First-principles data

## Hf₃Cr₃As₂P (P6̄)
HSE06 results
conventional cell volume: 134.0 Å³
number of formula units Z: 1
volume per atom: 14.89 Å³

## Al₄Ga₄SeSTe₁₀ (P1)
r2SCAN results
conventional cell volume: 615.7 Å³
number of atoms in the cell: 20

## CdBe₃Se₃Te (R3m)
revTPSS results
conventional cell volume (hexagonal axes): 510.2 Å³
number of atoms in the cell: 24

## Ga₂SeS (P6₃mc)
PET-OMat-S+D3(BJ) (machine-learned potential) results
conventional cell volume (8 atoms): 184.3 Å³

## Y₂MgPd₂ (P4/mbm)
r2SCAN results
conventional cell volume: 222.5 Å³
number of atoms in the cell: 10

## Li₂NaPb (Fm3̄m)
PBEsol results
conventional cell volume: 336.5 Å³
number of formula units Z: 4

## zinc-blende ZnSe (F4̄3m)
PBE results
conventional cell volume: 188.4 Å³
number of formula units Z: 4

## TiTa₂O₃ (P4/mmm)
r2SCAN results
conventional cell volume (Z = 1): 72.00 Å³

## Re₂S₃Se (P3m1)
r2SCAN+rVV10 results
conventional cell volume: 110.8 Å³
number of formula units Z: 1

## BePbZnCdS₄ (I4̄)
HSE06 results
conventional cell volume: 356.0 Å³
number of atoms in the cell: 16

## Zr₃Co₈Ni (R3m)
r2SCAN results
conventional cell volume (hexagonal axes): 478.4 Å³
number of formula units Z: 3

## In₂GaBAs₄ (Pmm2)
r2SCAN results
conventional cell volume (Z = 1): 183.2 Å³

## W₂Ru₃Os₃ (P3̄m1)
PBEsol results
conventional cell volume (16 atoms): 225.6 Å³

## Zr₄C₂NO (Cmmm)
r2SCAN results
conventional cell volume: 200.9 Å³
number of formula units Z: 2

## NbNiAl₂ (I4̄m2)
revPBE results
conventional cell volume: 120.6 Å³
number of atoms in the cell: 8
volume per atom: 15.08 Å³

## KI₂ (Cmme)
r2SCAN results
conventional cell volume (12 atoms): 536.9 Å³
volume per atom: 44.74 Å³